First-principles data

r2SCAN+U+rVV10 predicts that Cl$_{8}$MnTl$_{5}$ (Cmmm, No. 65) has a closest Mn–Cl contact distance of 2.33 Å and a closest Tl–Cl contact distance of 3.14 Å. r2SCAN+rVV10 gives Br$_{2}$CdFK (P2$_{1}$/m, No. 11) a closest Cd–F contact distance of 2.15 Å, a closest K–F contact distance of 2.52 Å and a closest Cd–Br contact distance of 2.76 Å. r2SCAN+U predicts that Cl$_{4}$Fr$_{2}$O$_{2}$Pu (C2/m, No. 12) has a closest Pu–O contact distance of 1.74 Å, a closest Pu–Cl contact distance of 2.68 Å and a closest Fr–Cl contact distance of 3.63 Å. r2SCAN+rVV10 gives As$_{4}$Cd$_{2}$Cs$_{2}$U (C2/m, No. 12) a closest Cd–As contact distance of 2.65 Å, a closest U–As contact distance of 2.81 Å and a closest Cs–As contact distance of 3.66 Å. r2SCAN gives AlHf$_{2}$Pd$_{4}$Zn (P-3m1, No. 164) a closest Pd–Al contact distance of 2.57 Å, a closest Pd–Zn contact distance of 2.57 Å and a closest Hf–Pd contact distance of 2.81 Å. r2SCAN predicts that Ir$_{3}$Se$_{2}$Te$_{4}$ (C2/m, No. 12) has a closest Ir–Se contact distance of 2.48 Å and a closest Ir–Te contact distance of 2.61 Å. r2SCAN+U gives CaIrO3-type diiron trioxide a closest Fe–O contact distance of 2.00 Å. r2SCAN+U predicts that nickel(II) metavanadate (Amm2, No. 38) has a closest V–O contact distance of 1.57 Å and a closest Ni–O contact distance of 1.94 Å. r2SCAN predicts that Cu$_{2}$O$_{2}$Pb (C2/c, No. 15) has a closest Cu–O contact distance of 1.84 Å and a closest Pb–O contact distance of 2.27 Å. r2SCAN+rVV10 gives CeHgI6 (P-31m) a closest Ce–I contact distance of 3.03 Å and a closest Hg–I contact distance of 3.03 Å. r2SCAN+rVV10 gives C$_{16}$H$_{32}$N$_{6}$NiO$_{14}$ (P-1, No. 2) a closest H–O contact distance of 0.97 Å, a closest H–C contact distance of 1.08 Å, a closest C–O contact distance of 1.25 Å, a smallest nitrogen–nitrogen separation d$_{min}$ of 1.31 Å, a closest N–C contact distance of 1.36 Å and a closest N–Ni contact distance of 2.05 Å. r2SCAN predicts that AlBiO$_{3}$ (C2/c, No. 15) has a closest Al–O contact distance of 1.89 Å and a closest Bi–O contact distance of 2.27 Å. r2SCAN+rVV10 gives C$_{15}$H$_{15}$N$_{3}$O$_{5}$Zn (P-1, No. 2) a closest N–H contact distance of 1.02 Å, a closest H–C contact distance of 1.08 Å, a closest C–O contact distance of 1.23 Å, a closest N–C contact distance of 1.33 Å, a smallest carbon–carbon separation d$_{min}$ of 1.38 Å and a closest Zn–O contact distance of 1.98 Å. r2SCAN+U predicts that Ca$_{2}$LaO$_{6}$U (Pc, No. 7) has a closest U–O contact distance of 2.12 Å, a closest Ca–O contact distance of 2.28 Å and a closest La–O contact distance of 2.37 Å. r2SCAN+rVV10 gives Ba2MgBi2 (Cmc21) a closest Mg–Bi contact distance of 2.95 Å and a closest Ba–Bi contact distance of 3.44 Å. r2SCAN gives Ga$_{5}$La$_{2}$Pt (Cmcm, No. 63) a smallest gallium–gallium separation d$_{min}$ of 2.50 Å, a closest Pt–Ga contact distance of 2.51 Å and a closest La–Ga contact distance of 3.23 Å. r2SCAN gives NbPt$_{2}$Sn$_{2}$Y (Pmn2$_{1}$, No. 31) a closest Nb–Pt contact distance of 2.56 Å, a closest Pt–Sn contact distance of 2.67 Å and a closest Y–Pt contact distance of 2.83 Å. r2SCAN predicts that Y3Cu2Ge4 (C2/m) has a closest Cu–Ge contact distance of 2.31 Å, a closest Y–Cu contact distance of 3.03 Å and a closest Y–Ge contact distance of 3.05 Å. r2SCAN predicts that Al$_{5}$SiSr$_{5}$ (P-6m2, No. 187) has a smallest aluminum–aluminum separation d$_{min}$ of 2.69 Å, a closest Sr–Al contact distance of 3.29 Å and a closest Sr–Si contact distance of 3.32 Å. r2SCAN+rVV10 gives Ag$_{2}$K$_{2}$PuTe$_{4}$ (C2/m, No. 12) a closest Ag–Te contact distance of 2.80 Å, a closest Pu–Te contact distance of 3.07 Å and a closest K–Te contact distance of 3.51 Å. r2SCAN gives AsCuGeHf (P4/nmm, No. 129) a closest Cu–As contact distance of 2.51 Å, a smallest germanium–germanium separation d$_{min}$ of 2.61 Å and a closest Hf–As contact distance of 2.77 Å. r2SCAN+rVV10 predicts that BaCuSr$_{2}$ (Cmcm, No. 63) has a closest Ba–Cu contact distance of 3.21 Å and a closest Sr–Cu contact distance of 3.22 Å. r2SCAN gives MgRu$_{2}$V (P4/mmm, No. 123) a closest V–Ru contact distance of 2.55 Å and a closest Mg–Ru contact distance of 2.72 Å. r2SCAN predicts that Ru$_{4}$Sc$_{3}$Ta (I4/mmm, No. 139) has a closest Sc–Ru contact distance of 2.72 Å and a closest Ta–Ru contact distance of 2.72 Å. r2SCAN gives B$_{3}$EuLiS$_{6}$ (Cc, No. 9) a closest B–S contact distance of 1.77 Å, a closest Li–S contact distance of 2.49 Å and a closest Eu–S contact distance of 2.98 Å. r2SCAN+rVV10 gives BrIPtTe (P2$_{1}$/m, No. 11) a closest Pt–Te contact distance of 2.60 Å, a closest Pt–I contact distance of 2.76 Å and a closest Te–Br contact distance of 3.01 Å. r2SCAN predicts that As$_{2}$Ge$_{2}$NbTa (P4mm, No. 99) has a smallest germanium–germanium separation d$_{min}$ of 2.54 Å, a closest Nb–As contact distance of 2.73 Å and a closest Ta–As contact distance of 2.73 Å. r2SCAN gives AuBiGd$_{2}$O$_{6}$ (P-1, No. 2) a closest Au–O contact distance of 2.00 Å, a closest Gd–O contact distance of 2.25 Å and a closest Bi–O contact distance of 2.37 Å. r2SCAN gives Cu$_{3}$Ga$_{4}$La$_{2}$Ru (P-4m2, No. 115) a closest Cu–Ga contact distance of 2.48 Å, a closest Ru–Ga contact distance of 2.48 Å and a closest La–Cu contact distance of 3.23 Å. r2SCAN+rVV10 predicts that C$_{32}$H$_{26}$O$_{6}$ (P-1, No. 2) has a closest C–H contact distance of 1.08 Å, a closest C–O contact distance of 1.23 Å and a smallest carbon–carbon separation d$_{min}$ of 1.38 Å. r2SCAN predicts that Ba$_{2}$O$_{6}$RuSc (Fm-3m, No. 225) has a closest Ru–O contact distance of 1.96 Å, a closest Sc–O contact distance of 2.11 Å and a closest Ba–O contact distance of 2.88 Å. r2SCAN predicts that IrMnZr$_{2}$ (P4/mmm, No. 123) has a closest Zr–Ir contact distance of 2.85 Å and a closest Zr–Mn contact distance of 2.85 Å.